Simulation summary

1. AgZn<sub>2</sub>InS<sub>4</sub> in I-42m, N at the S position, in the growth that favours it most: r2SCAN with HSE06 band edges defect formation energy ΔH<sub>D</sub>,q (q = +2, E<sub>F</sub> = E<sub>V</sub>) 4.32 eV, defect formation energy ΔH<sub>D</sub>,q (q = +1, E<sub>F</sub> = E<sub>V</sub>) 4.52 eV, defect formation energy ΔH<sub>D</sub>,q (q = 0, E<sub>F</sub> = E<sub>V</sub>) 3.67 eV, defect formation energy ΔH<sub>D</sub>,q (q = -1, E<sub>F</sub> = E<sub>V</sub>) 4.31 eV
2. Sc<sub>2</sub>TeO<sub>6</sub> (scandium tellurate) in P4<sub>2</sub>/mnm, Sc self-interstitial, in the growth that favours it most: r2SCAN with HSE06 band edges defect formation energy ΔH<sub>D</sub>,q (q = +3, E<sub>F</sub> = E<sub>V</sub>) -2.25 eV, defect formation energy ΔH<sub>D</sub>,q (q = 0, E<sub>F</sub> = E<sub>V</sub>) 5.77 eV, defect formation energy ΔH<sub>D</sub>,q (q = -1, E<sub>F</sub> = E<sub>V</sub>) 8.19 eV
3. GaO (gallium monoxide) in P4<sub>1</sub>2<sub>1</sub>2, F at the O position, in the growth that favours it most: r2SCAN with HSE06 band edges (remark: further charges may be stable) defect formation energy ΔH<sub>D</sub>,q (q = +1, E<sub>F</sub> = E<sub>V</sub>) -1.73 eV, defect formation energy ΔH<sub>D</sub>,q (q = 0, E<sub>F</sub> = E<sub>V</sub>) 1.70 eV, defect formation energy ΔH<sub>D</sub>,q (q = -1, E<sub>F</sub> = E<sub>V</sub>) 4.29 eV
4. BaLa2ZnS5 in I4/mcm, Y on Ba's site, in the growth that favours it most: r2SCAN with HSE06 band edges defect formation energy ΔH<sub>D</sub>,q (q = +1, E<sub>F</sub> = E<sub>V</sub>) -0.17 eV, defect formation energy ΔH<sub>D</sub>,q (q = 0, E<sub>F</sub> = E<sub>V</sub>) 2.15 eV
5. K<sub>2</sub>AgSb<sub>3</sub>O<sub>9</sub> in Pn-3, Sb vacancy, in the growth that favours it most: r2SCAN with HSE06 band edges defect formation energy ΔH<sub>D</sub>,q (q = 0, E<sub>F</sub> = E<sub>V</sub>) 8.30 eV, defect formation energy ΔH<sub>D</sub>,q (q = -1, E<sub>F</sub> = E<sub>V</sub>) 8.94 eV, defect formation energy ΔH<sub>D</sub>,q (q = -2, E<sub>F</sub> = E<sub>V</sub>) 11.05 eV, defect formation energy ΔH<sub>D</sub>,q (q = -3, E<sub>F</sub> = E<sub>V</sub>) 14.29 eV, defect formation energy ΔH<sub>D</sub>,q (q = -4, E<sub>F</sub> = E<sub>V</sub>) 17.60 eV
6. ZnSnF6 in R-3, Zn on Sn's site, in the growth that favours it most: r2SCAN with HSE06 band edges (remark: further charges may be stable) defect formation energy ΔH<sub>D</sub>,q (q = -1, E<sub>F</sub> = E<sub>V</sub>) 4.42 eV, defect formation energy ΔH<sub>D</sub>,q (q = -2, E<sub>F</sub> = E<sub>V</sub>) 8.86 eV
7. Li<sub>3</sub>DySb<sub>2</sub> in P-3m1, Mg at the Li position, site 2d at 1/3 2/3 0.15, in the growth that favours it most: r2SCAN with HSE06 band edges defect formation energy ΔH<sub>D</sub>,q (q = +1, E<sub>F</sub> = E<sub>V</sub>) 0.31 eV, defect formation energy ΔH<sub>D</sub>,q (q = 0, E<sub>F</sub> = E<sub>V</sub>) 0.42 eV
8. Ba<sub>6</sub>SrZr(BO<sub>3</sub>)<sub>6</sub> in R-3, Ba vacancy, in the growth that favours it most: r2SCAN with HSE06 band edges (remark: further charges may be stable) defect formation energy ΔH<sub>D</sub>,q (q = 0, E<sub>F</sub> = E<sub>V</sub>) 4.15 eV, defect formation energy ΔH<sub>D</sub>,q (q = -1, E<sub>F</sub> = E<sub>V</sub>) 4.33 eV, defect formation energy ΔH<sub>D</sub>,q (q = -2, E<sub>F</sub> = E<sub>V</sub>) 6.23 eV
9. CaMgGe in Pnma, H in an interstitial position, in the growth that favours it most: r2SCAN with HSE06 band edges defect formation energy ΔH<sub>D</sub>,q (q = +1, E<sub>F</sub> = E<sub>V</sub>) 1.24 eV, defect formation energy ΔH<sub>D</sub>,q (q = 0, E<sub>F</sub> = E<sub>V</sub>) 0.87 eV, defect formation energy ΔH<sub>D</sub>,q (q = -1, E<sub>F</sub> = E<sub>V</sub>) 0.87 eV
10. Ca<sub>6</sub>HfO<sub>8</sub> in Fm-3m, Hf self-interstitial, in the growth that favours it most: r2SCAN with HSE06 band edges (remark: further charges may be stable) defect formation energy ΔH<sub>D</sub>,q (q = +1, E<sub>F</sub> = E<sub>V</sub>) -0.36 eV, defect formation energy ΔH<sub>D</sub>,q (q = 0, E<sub>F</sub> = E<sub>V</sub>) 4.38 eV, defect formation energy ΔH<sub>D</sub>,q (q = -1, E<sub>F</sub> = E<sub>V</sub>) 9.83 eV
11. RbBaScSi<sub>3</sub>O<sub>9</sub> in P2<sub>1</sub>/c, Rb vacancy, in the growth that favours it most: r2SCAN with HSE06 band edges (remark: further charges may be stable) defect formation energy ΔH<sub>D</sub>,q (q = 0, E<sub>F</sub> = E<sub>V</sub>) 1.73 eV, defect formation energy ΔH<sub>D</sub>,q (q = -1, E<sub>F</sub> = E<sub>V</sub>) 3.28 eV
12. ilmenite-type magnesium metagermanate, Ge self-interstitial, in the growth that favours it most: r2SCAN with HSE06 band edges (remark: further charges may be stable) defect formation energy ΔH<sub>D</sub>,q (q = +4, E<sub>F</sub> = E<sub>V</sub>) -7.65 eV, defect formation energy ΔH<sub>D</sub>,q (q = 0, E<sub>F</sub> = E<sub>V</sub>) 7.84 eV
13. Cd<sub>2</sub>SnSiP<sub>4</sub> in I-4, Sn vacancy, in the growth that favours it most: r2SCAN with HSE06 band edges (remark: further charges may be stable) defect formation energy ΔH<sub>D</sub>,q (q = +3, E<sub>F</sub> = E<sub>V</sub>) 1.65 eV, defect formation energy ΔH<sub>D</sub>,q (q = +2, E<sub>F</sub> = E<sub>V</sub>) 0.97 eV, defect formation energy ΔH<sub>D</sub>,q (q = +1, E<sub>F</sub> = E<sub>V</sub>) 1.70 eV, defect formation energy ΔH<sub>D</sub>,q (q = 0, E<sub>F</sub> = E<sub>V</sub>) 2.48 eV, defect formation energy ΔH<sub>D</sub>,q (q = -1, E<sub>F</sub> = E<sub>V</sub>) 4.20 eV, defect formation energy ΔH<sub>D</sub>,q (q = -2, E<sub>F</sub> = E<sub>V</sub>) 5.99 eV
14. monoclinic silver carbonate, Ag vacancy, in equilibrium with the phases into which the crystal would decompose: r2SCAN with HSE06 band edges defect formation energy ΔH<sub>D</sub>,q (q = 0, E<sub>F</sub> = E<sub>V</sub>) 1.22 eV, defect formation energy ΔH<sub>D</sub>,q (q = -1, E<sub>F</sub> = E<sub>V</sub>) 1.33 eV
15. GaSe<sub>2</sub> in P1, S at the Se position, site 1a at 0.84 0.42 0.97, in the growth that favours it most: r2SCAN+rVV10 with HSE06 band edges defect formation energy ΔH<sub>D</sub>,q (q = 0, E<sub>F</sub> = E<sub>V</sub>) 0.06 eV
16. antifluorite Mg2Sn in Fm-3m, Al on Mg's site, in the growth that favours it most: r2SCAN with HSE06 band edges defect formation energy ΔH<sub>D</sub>,q (q = +1, E<sub>F</sub> = E<sub>V</sub>) 0.59 eV, defect formation energy ΔH<sub>D</sub>,q (q = 0, E<sub>F</sub> = E<sub>V</sub>) 0.78 eV
17. AlSnSbO6 in P-31c, Mn on Sn's site, in the growth that favours it most: r2SCAN with HSE06 band edges (remark: further charges may be stable) defect formation energy ΔH<sub>D</sub>,q (q = -1, E<sub>F</sub> = E<sub>V</sub>) 3.88 eV, defect formation energy ΔH<sub>D</sub>,q (q = -2, E<sub>F</sub> = E<sub>V</sub>) 7.40 eV
18. K<sub>2</sub>MgH<sub>4</sub> in I4/mmm, K self-interstitial, in equilibrium with the phases into which the crystal would decompose: r2SCAN with HSE06 band edges defect formation energy ΔH<sub>D</sub>,q (q = +1, E<sub>F</sub> = E<sub>V</sub>) -0.69 eV, defect formation energy ΔH<sub>D</sub>,q (q = 0, E<sub>F</sub> = E<sub>V</sub>) 3.46 eV
19. Rb2WO4 in C2/m, Sr on Rb's site, site 4i at 0.34 0 0.26, in the growth that favours it most: r2SCAN with HSE06 band edges defect formation energy ΔH<sub>D</sub>,q (q = +1, E<sub>F</sub> = E<sub>V</sub>) -3.87 eV, defect formation energy ΔH<sub>D</sub>,q (q = 0, E<sub>F</sub> = E<sub>V</sub>) 1.44 eV, defect formation energy ΔH<sub>D</sub>,q (q = -1, E<sub>F</sub> = E<sub>V</sub>) 7.42 eV, defect formation energy ΔH<sub>D</sub>,q (q = -2, E<sub>F</sub> = E<sub>V</sub>) 13.87 eV, defect formation energy ΔH<sub>D</sub>,q (q = -3, E<sub>F</sub> = E<sub>V</sub>) 20.03 eV
20. CaTi<sub>2</sub>O<sub>5</sub> in Pbam, Ca self-interstitial, in the growth that favours it most: r2SCAN with HSE06 band edges (remark: further charges may be stable) defect formation energy ΔH<sub>D</sub>,q (q = +2, E<sub>F</sub> = E<sub>V</sub>) -3.61 eV
21. Cd4TeSe2S in I-42m, Te vacancy, in the growth that favours it most: r2SCAN+rVV10 with HSE06 band edges (remark: further charges may be stable) defect formation energy ΔH<sub>D</sub>,q (q = +2, E<sub>F</sub> = E<sub>V</sub>) -0.23 eV, defect formation energy ΔH<sub>D</sub>,q (q = 0, E<sub>F</sub> = E<sub>V</sub>) 1.76 eV
22. GaGeO3 in P-31m, Cl on O's site, in the growth that favours it most: r2SCAN with HSE06 band edges defect formation energy ΔH<sub>D</sub>,q (q = -1, E<sub>F</sub> = E<sub>V</sub>) 5.70 eV
23. SrYF<sub>5</sub> in C2/c, O at the F position, site 4e at 0 0.88 0.25, in the growth that favours it most: r2SCAN with HSE06 band edges defect formation energy ΔH<sub>D</sub>,q (q = +3, E<sub>F</sub> = E<sub>V</sub>) -1.72 eV, defect formation energy ΔH<sub>D</sub>,q (q = +2, E<sub>F</sub> = E<sub>V</sub>) -1.00 eV, defect formation energy ΔH<sub>D</sub>,q (q = 0, E<sub>F</sub> = E<sub>V</sub>) 1.81 eV, defect formation energy ΔH<sub>D</sub>,q (q = -1, E<sub>F</sub> = E<sub>V</sub>) 5.80 eV
24. orthorhombic perovskite praseodymium indate, Mg at the In position, in the growth that favours it most: r2SCAN with HSE06 band edges defect formation energy ΔH<sub>D</sub>,q (q = +1, E<sub>F</sub> = E<sub>V</sub>) 1.24 eV, defect formation energy ΔH<sub>D</sub>,q (q = 0, E<sub>F</sub> = E<sub>V</sub>) 1.51 eV, defect formation energy ΔH<sub>D</sub>,q (q = -1, E<sub>F</sub> = E<sub>V</sub>) 2.13 eV
25. Sr<sub>7</sub>Zr(BO<sub>3</sub>)<sub>6</sub> in R-3, B vacancy, in the growth that favours it most: r2SCAN with HSE06 band edges defect formation energy ΔH<sub>D</sub>,q (q = +2, E<sub>F</sub> = E<sub>V</sub>) 1.16 eV, defect formation energy ΔH<sub>D</sub>,q (q = +1, E<sub>F</sub> = E<sub>V</sub>) 1.82 eV, defect formation energy ΔH<sub>D</sub>,q (q = 0, E<sub>F</sub> = E<sub>V</sub>) 3.22 eV, defect formation energy ΔH<sub>D</sub>,q (q = -1, E<sub>F</sub> = E<sub>V</sub>) 5.59 eV, defect formation energy ΔH<sub>D</sub>,q (q = -2, E<sub>F</sub> = E<sub>V</sub>) 8.93 eV, defect formation energy ΔH<sub>D</sub>,q (q = -3, E<sub>F</sub> = E<sub>V</sub>) 11.97 eV
26. CoPSe (cobalt phosphoselenide) in Pbca, P vacancy, in the growth that favours it most: r2SCAN with HSE06 band edges defect formation energy ΔH<sub>D</sub>,q (q = -1, E<sub>F</sub> = E<sub>V</sub>) 2.87 eV, defect formation energy ΔH<sub>D</sub>,q (q = -2, E<sub>F</sub> = E<sub>V</sub>) 3.68 eV
27. Al<sub>4</sub>SnSe<sub>7</sub> in Pc, Se on the Sn site, in the growth that favours it most: r2SCAN+rVV10 with HSE06 band edges defect formation energy ΔH<sub>D</sub>,q (q = +2, E<sub>F</sub> = E<sub>V</sub>) 0.96 eV, defect formation energy ΔH<sub>D</sub>,q (q = +1, E<sub>F</sub> = E<sub>V</sub>) 1.28 eV, defect formation energy ΔH<sub>D</sub>,q (q = 0, E<sub>F</sub> = E<sub>V</sub>) 1.90 eV, defect formation energy ΔH<sub>D</sub>,q (q = -1, E<sub>F</sub> = E<sub>V</sub>) 3.33 eV, defect formation energy ΔH<sub>D</sub>,q (q = -2, E<sub>F</sub> = E<sub>V</sub>) 4.78 eV, defect formation energy ΔH<sub>D</sub>,q (q = -3, E<sub>F</sub> = E<sub>V</sub>) 7.52 eV
28. ScAlN2 in Pmc21, Si on Al's site, in the growth that favours it most: r2SCAN with HSE06 band edges defect formation energy ΔH<sub>D</sub>,q (q = +1, E<sub>F</sub> = E<sub>V</sub>) -2.88 eV, defect formation energy ΔH<sub>D</sub>,q (q = -1, E<sub>F</sub> = E<sub>V</sub>) 5.06 eV
29. C<sub>6</sub>H<sub>4</sub>CsNO<sub>3</sub> in P2<sub>1</sub>/c, F at the O position, site 4e at 0.14 0.49 0.16, in equilibrium with the phases into which the crystal would decompose: r2SCAN+rVV10 with HSE06 band edges (remark: further charges may be stable) defect formation energy ΔH<sub>D</sub>,q (q = 0, E<sub>F</sub> = E<sub>V</sub>) 1.88 eV, defect formation energy ΔH<sub>D</sub>,q (q = -1, E<sub>F</sub> = E<sub>V</sub>) 6.36 eV
30. normal spinel magnesium orthotitanate, Li at the Mg position, in the growth that favours it most: r2SCAN with HSE06 band edges (remark: further charges may be stable) defect formation energy ΔH<sub>D</sub>,q (q = 0, E<sub>F</sub> = E<sub>V</sub>) 2.17 eV, defect formation energy ΔH<sub>D</sub>,q (q = -1, E<sub>F</sub> = E<sub>V</sub>) 3.49 eV
31. La<sub>2</sub>WO<sub>6</sub> in Pmn2<sub>1</sub>, Zr at the La position, site 2a at 0 0.04 0, in the growth that favours it most: r2SCAN with HSE06 band edges (remark: further charges may be stable) defect formation energy ΔH<sub>D</sub>,q (q = +1, E<sub>F</sub> = E<sub>V</sub>) -2.90 eV, defect formation energy ΔH<sub>D</sub>,q (q = 0, E<sub>F</sub> = E<sub>V</sub>) 0.53 eV
32. LuY3O6 in C2, Zr on Lu's site, site 2a at 0 0.5 0, in the growth that favours it most: r2SCAN with HSE06 band edges defect formation energy ΔH<sub>D</sub>,q (q = +1, E<sub>F</sub> = E<sub>V</sub>) -4.32 eV, defect formation energy ΔH<sub>D</sub>,q (q = -1, E<sub>F</sub> = E<sub>V</sub>) 5.93 eV